[DFT (r2SCAN)] PtSnO₄ (space group I4₁md, #109) (remark: signs depend on the cell's orientation): electronic part of the linear electro-optic coefficient r33 = -3.62 pm/V, electronic part of the linear electro-optic coefficient r51 = -2.56 pm/V, electronic part of the linear electro-optic coefficient r13 = -2.81 pm/V
[DFT (r2SCAN)] Ba12Cl5F19 (space group P-62m) (remark: signs depend on the cell's orientation): electronic part of the linear electro-optic coefficient r11 = -0.07 pm/V